DFT results

Formula & Space group & Functional & Volume of the unit cell [Å³] & Number of formula units Z \\
\hline
MgZn2Te3 & #156 & MACE-MPA-0+D3(BJ) (machine-learned potential) & 362.7 & 2 \\